DFT results

Cs₂WS₄ in No. 6
functional: r2SCAN, static, by perturbation theory
powder's static d: 3.76 pm/V
largest static d for like polarisations: 7.82 pm/V

RbHTeO₃ in No. 1
functional: r2SCAN, static, by perturbation theory
powder's static d: 4.15 pm/V
static d for like polarisations in the best direction: 9.63 pm/V

Rb6HgTe4 in P63mc
functional: r2SCAN, static, by perturbation theory
powder's static d: 6.08 pm/V
static d for like polarisations in the best direction: 14.96 pm/V

RbReSiN₄ in No. 173
functional: r2SCAN, static, by perturbation theory
powder's static d: 6.37 pm/V
static d for like polarisations in the best direction: 10.23 pm/V